Simulation summary

orthorhombic U(PO4)Cl (Cmcm) by r2SCAN+U (remark: without LO-TO splitting) → highest-frequency Γ mode without LO–TO splitting 1091 cm⁻¹
orthorhombic EuMgH4 (Cmc21) by r2SCAN (remark: without LO-TO splitting) → highest-frequency Γ mode without LO–TO splitting 1420 cm⁻¹